Simulation summary

Formula; Space group; Functional; Result
InMnAgCl6; #102; r²SCAN+U; "electric field gradient (EFG) Vzz at indium nuclei 2.80 ×10²¹ V/m²; electric field gradient asymmetry η at the indium nucleus 0.91; magnitude of the In quadrupole coupling constant 52.3 MHz; In NQR frequency ν_NQR (highest line) 8.10 MHz"
CH3NH3C4H5O6; #1; r²SCAN+rVV10; "electric field gradient (EFG) Vzz at nitrogen nuclei 2.53 ×10²¹ V/m²; electric field gradient asymmetry η at the nitrogen nucleus 0.67; magnitude of the N quadrupole coupling constant 1.25 MHz; N NQR frequency ν_NQR (highest line) 1.15 MHz"
AlKRb2As2; #72; r²SCAN+rVV10; "electric field gradient (EFG) Vzz at rubidium nuclei -5.78 ×10²¹ V/m²; electric field gradient asymmetry η at the rubidium nucleus 0.77; magnitude of the Rb quadrupole coupling constant 18.6 MHz; Rb NQR frequency ν_NQR (highest line) 10.2 MHz; electric field gradient (EFG) Vzz at potassium nuclei -4.04 ×10²¹ V/m²; electric field gradient asymmetry η at the potassium nucleus 0.31"
CsNbO9S2; #62; r²SCAN; "electric field gradient (EFG) Vzz at cesium nuclei 7.32 ×10²¹ V/m²; electric field gradient asymmetry η at the cesium nucleus 0.04; magnitude of the Cs quadrupole coupling constant 0.607 MHz; Cs NQR frequency ν_NQR (highest line) 0.130 MHz; electric field gradient (EFG) Vzz at niobium nuclei -4.89 ×10²¹ V/m²; electric field gradient asymmetry η at the niobium nucleus 0.80"
MnAl3; P42/mnm; r²SCAN; "electric field gradient (EFG) Vzz at manganese nuclei 2.59 ×10²¹ V/m²; electric field gradient asymmetry η at the manganese nucleus 0.85; magnitude of the Mn quadrupole coupling constant 20.7 MHz; Mn NQR frequency ν_NQR (highest line) 5.61 MHz"
PtSeS; #11; r²SCAN+rVV10; "electric field gradient (EFG) Vzz at selenium nuclei -8.05 ×10²¹ V/m²; electric field gradient asymmetry η at the selenium nucleus 0.00; electric field gradient (EFG) Vzz at sulfur nuclei -5.85 ×10²¹ V/m²; electric field gradient asymmetry η at the sulfur nucleus 0.01; magnitude of the S quadrupole coupling constant 9.82 MHz; S NQR frequency ν_NQR (highest line) 4.91 MHz"
La3CrC3; Cmcm; r²SCAN; "electric field gradient (EFG) Vzz at chromium nuclei 10.0 ×10²¹ V/m²; electric field gradient asymmetry η at the chromium nucleus 0.65; magnitude of the Cr quadrupole coupling constant 36.3 MHz; Cr NQR frequency ν_NQR (highest line) 19.4 MHz"
Sc3RhZn8; R3m; r²SCAN; "electric field gradient (EFG) Vzz at rhodium nuclei 0.97 ×10²¹ V/m²; electric field gradient asymmetry η at the rhodium nucleus 0.00"